| Formula | Space group | Theory | Result |
|---|---|---|---|
| Cs2ThBr5I | I4mm | MACE-MPA-0 (machine-learned potential) | volume of the conventional unit cell (18 atoms) 809.7 Å³ |
| AgHg2AlS4 | I-4, #82 | r2SCAN+rVV10 | volume of the conventional unit cell (16 atoms) 370.9 Å³ |
| Be2SnGeP2As2 | C2 | optPBE-vdW | volume of the conventional unit cell 327.6 Å³; number of atoms in the cell 16 |
| Cs4K2Ti2O7 | P2_1/c, #14 | DFT-r2SCAN | volume of the conventional unit cell (30 atoms) 670.5 Å³ |
| AlGa3O6 | Cm, #8 | DFT-PBEsol | volume of the conventional unit cell 204.7 Å³; number of formula units Z 2; volume per atom 10.23 Å³ |
| HfTi2CN2 | P3m1, #156 | DFT-PBEsol | volume of the conventional unit cell 61.59 Å³; number of atoms in the cell 6 |
| alpha-YC2 | - | DFT-PBEsol | volume of the conventional unit cell 80.76 Å³; number of atoms in the cell 6 |
| TiMoC | P3m1, #156 | SevenNet-0 (machine-learned potential) | volume of the conventional unit cell 38.50 Å³; number of atoms in the cell 3; volume per atom 12.83 Å³ |
| Cd5S4Se | R3m, #160 | DFT-PBEsol | volume of the conventional unit cell (hexagonal axes, 30 atoms) 765.8 Å³ |
| Ta2VC3 | C2/m, #12 | DFT-r2SCAN | volume of the conventional unit cell 253.0 Å³; number of formula units Z 4 |
| K3Ag3Bi2 | P-6m2 | DFT (LDA) | volume of the conventional unit cell 224.6 Å³; number of formula units Z 1 |
| GaB2N3 | Imm2, #44 | PET-OMat-S (machine-learned potential) | volume of the conventional unit cell (12 atoms) 90.70 Å³ |
| Ga4PAs3 | Fmm2 | GFN1-xTB (tight binding) | volume of the conventional unit cell (32 atoms) 755.8 Å³ |
| MgTaN2 | I41/amd | DFT-PBEsol | volume of the conventional unit cell (16 atoms) 161.2 Å³ |
| BaMg2Pd | Cmcm, #63 | PET-OMat-S (machine-learned potential) | volume of the conventional unit cell 444.5 Å³; number of formula units Z 4; volume per atom 27.78 Å³ |
| MnCoPtNi | P4/mmm, #123 | PET-OMat-S (machine-learned potential) | volume of the conventional unit cell 100.4 Å³; number of formula units Z 2 |